{"compound": "Ca8Al2Bi", "space_group": "Immm", "method": "r²SCAN", "field gradient Vzz (Al) [×10²¹ V/m²]": 1.63, "field gradient's asymmetry (Al)": 0.88, "quadrupole coupling size (Al) [MHz]": 5.79, "highest NQR line (Al) [MHz]": 1.56, "field gradient Vzz (Bi) [×10²¹ V/m²]": -19.1, "field gradient's asymmetry (Bi)": 0.37}
{"compound": "Bi2Mg4RbSb", "space_group": "P4/mmm", "method": "r2SCAN+rVV10", "field gradient Vzz (Rb) [×10²¹ V/m²]": -0.148, "field gradient's asymmetry (Rb)": 0.00, "quadrupole coupling size (Rb) [MHz]": 0.478, "highest NQR line (Rb) [MHz]": 0.239, "field gradient Vzz (Mg) [×10²¹ V/m²]": -1.54, "field gradient's asymmetry (Mg)": 0.31}